Computed values

formula & space group & theory & result \\
\hline
V$_{3}$FeSi$_{4}$ & R3, no. 146 & PBE & volume of the unit cell (hexagonal axes, 24 atoms) 307.7 Å³ \\
HfWTiC & P$\bar{6}$m2, no. 187 & r2SCAN & volume of the unit cell (8 atoms) 120.8 Å³ \\
D019 Mg$_{3}$Cd & - & r2SCAN & volume of the unit cell 170.8 Å³; number of formula units Z 2 \\
ordered WSe$_{0.25}$S$_{1.75}$ & Cm, no. 8 & PBE+D3(BJ) & volume of the unit cell (24 atoms) 425.4 Å³ \\
Gd$_{2}$AlGe$_{2}$ & C2/c, no. 15 & r2SCAN & volume of the unit cell (20 atoms) 433.2 Å³; volume per atom 21.66 Å³ \\
Cu$_{8}$Al & I4/mmm, no. 139 & PET-OMat-S (machine-learned potential) & volume of the unit cell (Z = 2) 217.0 Å³ \\
CoNi$_{3}$Ge$_{2}$ & P4mm, no. 99 & PET-OMat-S (machine-learned potential) & volume of the unit cell (6 atoms) 73.90 Å³ \\
In$_{6}$TeO$_{12}$ & R$\bar{3}$, no. 148 & r2SCAN & volume of the unit cell (hexagonal axes) 701.7 Å³; number of atoms in the cell 57 \\
In6P2As3Sb & Cm & PBE & volume of the unit cell 720.3 Å³; number of atoms in the cell 24 \\
Nb$_{4}$Te$_{3}$ & R$\bar{3}$m, no. 166 & PBEsol & volume of the unit cell (hexagonal axes) 429.8 Å³; number of formula units Z 3; volume per atom 20.47 Å³ \\
rock-salt YSb & Fm$\bar{3}$m, no. 225 & RPBE & volume of the unit cell 245.0 Å³; number of formula units Z 4; volume per atom 30.63 Å³ \\
Ta3Nb3As5P & Cm & PET-OMat-S (machine-learned potential) & volume of the unit cell 419.1 Å³; number of atoms in the cell 24 \\
Ba$_{2}$CaC$_{3}$N$_{6}$ & C2/m, no. 12 & PBEsol & volume of the unit cell (24 atoms) 426.2 Å³; volume per atom 17.76 Å³ \\
Cu$_{2}$Ge$_{2}$O$_{7}$ & C2/m, no. 12 & r2SCAN & volume of the unit cell (Z = 2) 247.9 Å³; volume per atom 11.27 Å³ \\
AgCu$_{2}$O$_{4}$ & P2/m, no. 10 & MACE-MPA-0 (machine-learned potential) & volume of the unit cell (Z = 1) 89.26 Å³ \\
Li$_{4}$CoO$_{5}$ & P6$_{3}$/mmc, no. 194 & r2SCAN+U & volume of the unit cell (40 atoms) 310.0 Å³; volume per atom 7.750 Å³ \\